LaPt (space group Cmcm) by PBE+D3 => volume per atom 24.6 Å³ per atom